{"formula": "LaCu4Al", "sg": "Cmmm", "xc": "r2SCAN", "shear modulus [GPa]": 44, "Young's modulus [GPa]": 115}
{"formula": "SrNi2Si2N", "sg": "I4/mmm", "xc": "r2SCAN", "shear modulus [GPa]": 61.7, "Young's modulus [GPa]": 161, "Poisson ratio": 0.30, "density [g/cm³]": 5.27, "hydrostatic bulk modulus [GPa]": 129, "universal anisotropy index": 0.32}
{"formula": "C8H14CuN4O6", "sg": "P21", "xc": "r2SCAN+rVV10", "shear modulus [GPa]": 8.5, "Young's modulus [GPa]": 22.7, "Poisson ratio": 0.33, "density [g/cm³]": 1.96, "hydrostatic bulk modulus [GPa]": 19.8, "universal anisotropy index": 4.2}
{"formula": "Ga2GeO5", "sg": "P-6", "xc": "r2SCAN", "shear modulus [GPa]": 51, "Young's modulus [GPa]": 131}
{"formula": "Sc2Rh3In2", "sg": "R-3m", "xc": "r2SCAN", "shear modulus [GPa]": 43.1, "Young's modulus [GPa]": 116, "Poisson ratio": 0.35, "density [g/cm³]": 8.17, "hydrostatic bulk modulus [GPa]": 127, "universal anisotropy index": 0.49}
{"formula": "Ba3Mn2IrO9", "sg": "R-3m", "xc": "r2SCAN+U", "shear modulus [GPa]": 57, "Young's modulus [GPa]": 145}
{"formula": "ZrMnB4", "sg": "P6/mmm", "xc": "r2SCAN", "shear modulus [GPa]": 196, "Young's modulus [GPa]": 454}
{"formula": "NaSr2OsO6", "sg": "P21/c", "xc": "r2SCAN", "shear modulus [GPa]": 42.4, "Young's modulus [GPa]": 109, "Poisson ratio": 0.29, "density [g/cm³]": 6.01, "hydrostatic bulk modulus [GPa]": 83.7, "universal anisotropy index": 0.36}